When a film of Fd-3m Si(111) on P6₃/mmc BN(0001) is calculated with r2SCAN+rVV10, the shortest interfacial contact distance is 3.13 Å.

When a film of P6₃/mmc Zr(0001) on P6₃/m Ca₅P₃O₁₂F(0001) is calculated with r2SCAN+rVV10, the shortest interfacial contact distance is 2.19 Å and the interface dipole is 1.78 eV.

When a film of C2/m Ni₃Sn₄(001) on F-43m InAs(100) is calculated with r2SCAN+rVV10, the shortest interfacial contact distance is 2.24 Å and the interface dipole is -0.995 eV.

We ran r2SCAN+rVV10 on a film of I4/mmm NbGa₃(001) on F-43m InP(100) and found that its shortest interfacial contact distance is 2.40 Å.

When a film of P2₁/c Pd₇Se₂(001) on I-42d CuAlS₂(110) is calculated with r2SCAN+rVV10, the shortest interfacial contact distance is 2.32 Å and the interface dipole is -0.29 eV.

When a film of I4₁md NbAs(001) on I-42d SiO₂(001) is calculated with r2SCAN+rVV10, the shortest interfacial contact distance is 2.17 Å.

We ran r2SCAN+rVV10 on a film of F-43m InAs(100) on Pa-3 PtAs₂(100) and found that its shortest interfacial contact distance is 2.39 Å and its interface dipole is 0.20 eV.

When a film of Fd-3m C(100) on Fm-3m MnSe(100) is calculated with r2SCAN+rVV10, the shortest interfacial contact distance is 1.99 Å.

When a film of P6₃/mmc NbSe₂(0001) on C2/m As₂Te₃(100) is calculated with r2SCAN+rVV10, the shortest interfacial contact distance is 3.32 Å and the interface dipole is 0.907 eV.

We ran r2SCAN+rVV10 on a film of Fm-3m Ir(110) on F-43m ZnS(110) and found that its shortest interfacial contact distance is 2.25 Å and its interface dipole is 0.45 eV.

We ran r2SCAN+rVV10 on Fm-3m Al(110) on P42/nmc Zn3P2(100), fit 2 and found that its shortest interfacial contact distance is 2.32 Å and its interface dipole is -0.526 eV.

We ran r2SCAN+rVV10 on a film of Fm-3m TbAs(100) on P6₃/mmc Al₅C₃N(0001) and found that its shortest interfacial contact distance is 2.62 Å and its interface dipole is 0.21 eV.

We ran r2SCAN+rVV10 on a film of Pnma PtSi(101) on I-42d AgGaS₂(110) and found that its shortest interfacial contact distance is 2.21 Å and its interface dipole is 0.06 eV.

When a film of Fd-3m HfMo₂(100) on Fm-3m MnS(100) is calculated with r2SCAN+rVV10, the shortest interfacial contact distance is 2.50 Å and the interface dipole is -0.22 eV.

We ran r2SCAN+rVV10 on a film of Fm-3m NiSi₂(111) on Fm-3m Rb₂SnCl₆(110) and found that its shortest interfacial contact distance is 2.14 Å and its interface dipole is 0.19 eV.

When a film of I4/mmm TiH₂(101) on I4/mmm Sr₃Ti₂O₇(001) is calculated with r2SCAN+rVV10, the shortest interfacial contact distance is 1.90 Å and the interface dipole is 2.53 eV.

When a film of Pn-3m SiC₂N₄(100) on P-31m CdAs₂O₆(10-12) is calculated with r2SCAN+rVV10, the shortest interfacial contact distance is 1.59 Å.

When P4/mmm CoPt(001) on P-4m2 Si3Ge(110) [diamond structure (100)] is calculated with r2SCAN+rVV10, the shortest interfacial contact distance is 2.16 Å and the interface dipole is -0.22 eV.

We ran r2SCAN+rVV10 on F-43m ZnS(110) on P3221 SiO2(10-10) and found that its shortest interfacial contact distance is 1.88 Å and its interface dipole is -2.20 eV.

When Fm-3m TiN(100) on Fm-3m BaF2(110) is calculated with r2SCAN+rVV10, the shortest interfacial contact distance is 2.46 Å and the interface dipole is 1.88 eV.

When a film of Fm-3m Pd(110) on Ia-3 La₂O₃(110), fit 2 is calculated with r2SCAN+rVV10, the shortest interfacial contact distance is 2.05 Å and the interface dipole is 2.29 eV.

When a film of Im-3m Fe(100) on Amm2 BaTiO₃(100) is calculated with r2SCAN+rVV10, the shortest interfacial contact distance is 1.90 Å and the interface dipole is -1.14 eV.

When I41/amd Sn(110) on P-6m2 LiPd(10-10), fit 2 is calculated with r2SCAN+rVV10, the shortest interfacial contact distance is 2.68 Å and the contact potential difference Φ(Sn) − Φ(LiPd) is 0.00269 eV.

When a film of Fm-3m ThP(100) on R-3m RbLuO₂(0001) is calculated with r2SCAN+rVV10, the shortest interfacial contact distance is 3.71 Å and the interface dipole is 1.45 eV.